With r2SCAN+U, we obtain for monoclinic CuCo3(PO4)4 (space group Pm) a conventional cell volume of 272.2 Å³, a number of formula units Z of 1 and a volume per atom of 11.34 Å³. With r²SCAN, we obtain for tetragonal PbBiO2Cl (space group I4mm) a unit-cell volume (Z = 2) of 196.2 Å³ and a volume per atom of 19.62 Å³. Calculations on cubic GdNi4Sn (space group F-43m) with r²SCAN yield a conventional cell volume of 345.8 Å³ and a number of formula units Z of 4. Calculations on CSn3 (space group P-4m2) with GGA-PBE yield a unit cell volume (Z = 1) of 101.6 Å³ and a volume per atom of 25.39 Å³. Calculations on chalcopyrite zinc tin phosphide with revPBE+D3 yield a unit cell volume (16 atoms) of 352.0 Å³ and a volume per atom of 22.00 Å³. Calculations on rhombohedral Sr2Cu2Al (space group R-3m) with r2SCAN+SOC yield a unit cell volume (hexagonal axes, 15 atoms) of 439.2 Å³. Calculations on In2GaAl3Sb6 (space group P3m1) with r²SCAN yield a unit-cell volume (12 atoms) of 374.4 Å³. Calculations on tetragonal SrRu2Ge2 (space group I4/mmm) with MACE-MPA-0 (machine-learned potential) yield a unit cell volume (Z = 2) of 201.1 Å³ and a volume per atom of 20.11 Å³. Calculations on orthorhombic Zn4O2NF (space group Cmcm) with r²SCAN yield a unit cell volume (Z = 4) of 419.2 Å³. With EAM (force field), we obtain for trigonal CoNi4Al5 (space group P3m1) (remark: doubtful: it relaxed to a cell whose proportions differ from the given one's by over 8%) a volume of the conventional unit cell (Z = 1) of 136.8 Å³. With HSE, we obtain for CaMgZnN2 (space group P3m1) a conventional cell volume of 63.10 Å³ and a number of atoms in the cell of 5. With PBE+D3, we obtain for B4C (space group Cm) a cell volume (30 atoms) of 213.9 Å³ and a volume per atom of 7.130 Å³. Calculations on trigonal CoNiCu (space group P3m1) with MACE-MPA-0 (machine-learned potential) yield a conventional cell volume (3 atoms) of 33.77 Å³ and a volume per atom of 11.26 Å³. Calculations on cubic Fe4Os3Ir9 (space group Pm-3n) with r²SCAN yield a unit cell volume of 438.7 Å³ and a number of atoms in the cell of 32. Calculations on monoclinic C28H18Br4CoF2N2O2 (space group C2) with r2SCAN+rVV10 yield a volume of the conventional unit cell of 1285 Å³, a number of atoms in the cell of 114 and a volume per atom of 11.27 Å³. With r²SCAN, we obtain for orthorhombic Sb2ZrO5 (space group Cmc21) a cell volume of 490.6 Å³ and a number of atoms in the cell of 32. With r²SCAN, we obtain for hexagonal Sm2BiSb (space group P63/mmc) a cell volume (Z = 2) of 263.4 Å³ and a volume per atom of 32.93 Å³. Calculations on Pb4C3Ge (space group R3m) with r2SCAN+rVV10 yield a cell volume (hexagonal axes, Z = 3) of 513.7 Å³. Calculations on cubic nickel (Ni) (space group Im-3m) with GGA-PBEsol yield a cell volume (2 atoms) of 20.89 Å³. Calculations on rhombohedral CsRbSrS2O8 (space group R3m) with r2SCAN+D3(BJ) yield a conventional cell volume (hexagonal axes, 39 atoms) of 605.6 Å³. Calculations on rhombohedral Fe2Ni5 (space group R-3m) with GGA-PBEsol yield a cell volume (hexagonal axes, Z = 3) of 222.6 Å³ and a volume per atom of 10.60 Å³. Calculations on orthorhombic chrome carbide (Cr3C2) (space group Pnma) with r2SCAN+rVV10 yield a unit cell volume of 176.8 Å³, a number of formula units Z of 4 and a volume per atom of 8.840 Å³. With HSE, we obtain for AlSb (space group Cmcm) a unit-cell volume (24 atoms) of 547.9 Å³. Calculations on trigonal BaSrMnSnO6 (space group P3m1) with GGA-PBE yield a unit cell volume (10 atoms) of 152.3 Å³ and a volume per atom of 15.23 Å³. Calculations on layered perovskite K2La2Ti3O10 with MACE-MPA-0 (machine-learned potential) yield a unit cell volume of 460.9 Å³ and a number of formula units Z of 2. With PET-OMat-S (machine-learned potential), we obtain for tetragonal CoNbGe2 (space group P4/nmm) a unit-cell volume of 120.5 Å³, a number of formula units Z of 2 and a volume per atom of 15.06 Å³. With r²SCAN, we obtain for rhombohedral SnGeTe2 (space group R3m) a cell volume V (hexagonal axes) of 365.8 Å³, a number of formula units Z of 3 and a volume per atom of 30.48 Å³. With r²SCAN, we obtain for hexagonal Tc2N (space group P63/mmc) a cell volume V (6 atoms) of 66.78 Å³. Calculations on tetragonal Ir2MoGa (space group P4/mmm) with r²SCAN yield a conventional cell volume of 57.12 Å³ and a number of formula units Z of 1. With PBE+D3(BJ), we obtain for MoReSe4 (space group P-6m2) a volume of the conventional unit cell (Z = 1) of 116.5 Å³ and a volume per atom of 19.42 Å³. Calculations on cubic TiNiSb (space group F-43m) with r2SCAN+rVV10 yield a unit cell volume (Z = 4) of 204.5 Å³. With PET-MAD-S 1.6 (machine-learned potential), we obtain for trigonal Zn4Ta2O9 (space group P-3c1) a conventional cell volume (Z = 2) of 326.7 Å³.